Calculated properties

- Sc$_2$LiTe$_3$ [Immm]: r2SCAN+rVV10 energy above hull 30 meV/atom, cohesive energy 4.29 eV/atom, states at Fermi level 0.45 per eV per atom, unenhanced Sommerfeld coefficient 6.30 mJ/(mol K²), density 5.27 g/cm³, formation energy with spin-orbit coupling -1.350 eV/atom